## Zn2Ge2AsP3 (space group C2), electrons
r2SCAN + spin-orbit coupling results
Seebeck coefficient at 300 K (doping 1e+18 per cm³): -525 μV/K
Seebeck coefficient at 300 K (doping 1e+19 per cm³): -331 μV/K
Seebeck coefficient at 300 K (doping 1e+20 per cm³): -161 μV/K
Seebeck coefficient at 300 K (doping 1e+21 per cm³): -57 μV/K

## double perovskite Ba2ScTaO6 (space group Fm-3m), electrons
HSE06 + spin-orbit coupling results
Seebeck coefficient at 300 K (doping 1e+18 per cm³): -528 μV/K
Seebeck coefficient at 300 K (doping 1e+19 per cm³): -332 μV/K
Seebeck coefficient at 300 K (doping 1e+20 per cm³): -161 μV/K
Seebeck coefficient at 300 K (doping 1e+21 per cm³): -63 μV/K

## O1 Sb2 Te2 (space group C2/m), CB electrons
r2SCAN + spin-orbit coupling results
remark: The undoped crystal's own electrons and holes change the coefficient by 10 μV/K or more up to 10¹⁹ per cm³ at 300 K, up to 10²⁰ at 600 K and up to 10²⁰ at 900 K, and the second set's often at heavier doping and lower temperature too. Those values hang on the gap, and on giving electrons and holes the same relaxation time. r2SCAN usually makes a gap too narrow. HSE06 gives these bands a gap of 0.35 eV
Seebeck coefficient at 300 K (doping 1e+18 per cm³): -248 μV/K
Seebeck coefficient at 300 K (doping 1e+19 per cm³): -306 μV/K
Seebeck coefficient at 300 K (doping 1e+20 per cm³): -130 μV/K
Seebeck coefficient at 300 K (doping 1e+21 per cm³): -12 μV/K

## Cr1 N3 Sr3 (space group P6₃/m), CB electrons
HSE06 + spin-orbit coupling results
Seebeck coefficient at 300 K (doping 1e+18 per cm³): -6 μV/K
Seebeck coefficient at 300 K (doping 1e+19 per cm³): -6 μV/K
Seebeck coefficient at 300 K (doping 1e+20 per cm³): -5 μV/K
Seebeck coefficient at 300 K (doping 1e+21 per cm³): 12 μV/K

## Al1 F6 Sc1 (space group Fm3̄m), hole-type charge carriers
HSE06 + spin-orbit coupling results
Seebeck coefficient at 300 K (doping 1e+18 per cm³): 813 μV/K
Seebeck coefficient at 300 K (doping 1e+19 per cm³): 615 μV/K
Seebeck coefficient at 300 K (doping 1e+20 per cm³): 417 μV/K
Seebeck coefficient at 300 K (doping 1e+21 per cm³): 220 μV/K

## bismuth niobate (BiNbO₄) (space group I4₁/a), hole-type charge carriers
r2SCAN + spin-orbit coupling results
Seebeck coefficient at 300 K (doping 1e+18 per cm³): 673 μV/K
Seebeck coefficient at 300 K (doping 1e+19 per cm³): 474 μV/K
Seebeck coefficient at 300 K (doping 1e+20 per cm³): 278 μV/K
Seebeck coefficient at 300 K (doping 1e+21 per cm³): 98 μV/K

## InRhO₃ perovskite, CB electrons
r2SCAN + spin-orbit coupling results
remark: The undoped crystal's own electrons and holes change the coefficient by 10 μV/K or more up to 10¹⁹ per cm³ at 900 K, and the second set's often at heavier doping and lower temperature too. Those values hang on the gap, and on giving electrons and holes the same relaxation time. r2SCAN usually makes a gap too narrow. HSE06 gives these bands a gap of 2.17 eV
Seebeck coefficient at 300 K (doping 1e+18 per cm³): -471 μV/K
Seebeck coefficient at 300 K (doping 1e+19 per cm³): -295 μV/K
Seebeck coefficient at 300 K (doping 1e+20 per cm³): -201 μV/K
Seebeck coefficient at 300 K (doping 1e+21 per cm³): -109 μV/K